Computed values

Formula & Space group & Theory & Remark & Result \\
\hline
Ni$_2$B (dinickel boride) & Fddd, orthorhombic & r²SCAN & - & magnetic moment 0.00 μB/formula unit \\
Na$_2$UTi$_2$S$_6$ & C2/m, monoclinic & r²SCAN & - & total magnetic moment 4.00 μB/formula unit \\
Rh$_2$FeAl & P4/mmm, tetragonal & PBEsol+SOC & other calculations of this phase find no net moment & total spin moment 4.12 μB/formula unit \\
LaAg$_8$Al$_7$O$_{16}$ & R-3m, rhombohedral & r²SCAN & - & total magnetic moment 0.00 μB per formula unit \\
CsCl-type CsI & Pm-3m & GGA-PBEsol & - & magnetic moment per formula unit 0.00 μB \\
Rb$_2$MgCl$_4$ & I4/mmm, tetragonal & r2SCAN+rVV10 & - & total magnetic moment per formula unit 0.00 μB \\
V3CrRu6Zn2 & P-3m1 & r²SCAN & - & magnetic moment per formula unit 0.00 μB \\
Hf$_2$ZrN & Cmmm, orthorhombic & r²SCAN & - & magnetic moment 0.00 μB/formula unit \\